Computed values

Compound; Symmetry; Theory; Remark; Result
W2GeSi3; Amm2, No. 38; PBEsol; -; "cell volume V 165.5 Å³; number of atoms in the cell 12; volume per atom 13.79 Å³"
HfTaNb2N4; P4mm, No. 99; PBE; -; "cell volume V 88.13 Å³; number of formula units Z 1"
C4H4Br2HgN2; C2/c, No. 15; HSE06+D3(BJ); -; "cell volume V 733.7 Å³; number of atoms in the cell 52; volume per atom 14.11 Å³"
BaRuAs; P4/nmm; AM05; doubtful: it relaxed to a cell whose proportions differ from the given one's by over 8%; "cell volume V 160.1 Å³; number of formula units Z 2; volume per atom 26.68 Å³"
pyrochlore Y2V2O7; -; r²SCAN+U; -; cell volume V (Z = 8) 1001 Å³
half-Heusler TiPtGe; F-43m, No. 216; LDA; -; "cell volume V 202.5 Å³; number of formula units Z 4"
SrNiAu2; R3m, No. 160; LDA; -; "cell volume V (hexagonal axes) 254.5 Å³; number of atoms in the cell 12"
HgZn3S2Se2; P3m1, No. 156; Stillinger-Weber (force field); -; "cell volume V 180.5 Å³; number of formula units Z 1"
TiSi2O6; P-31m, No. 162; LDA; -; cell volume V (9 atoms) 75.80 Å³
TaPt2; Fd-3m, No. 227; PBEsol; -; "cell volume V 387.5 Å³; number of formula units Z 8; volume per atom 16.14 Å³"
Sc2Ga4O9; C2/m, No. 12; r2SCAN; -; cell volume V (Z = 4) 681.0 Å³
Sr2CuNi2; Immm; BEEF-vdW; -; cell volume V (Z = 2) 219.2 Å³
Ba3MgGa2; P2_1/c, No. 14; r2SCAN; -; cell volume V (24 atoms) 881.5 Å³
CrB-type HfNi; -; PET-OMAD-S (machine-learned potential); -; "cell volume V 126.0 Å³; number of formula units Z 4; volume per atom 15.75 Å³"
CuInTe2; I-42d, No. 122; PET-OMAD-S (machine-learned potential); -; cell volume V (Z = 4) 475.9 Å³
Y5V2O12; P-1, No. 2; r²SCAN+U; -; "cell volume V 241.9 Å³; number of formula units Z 1"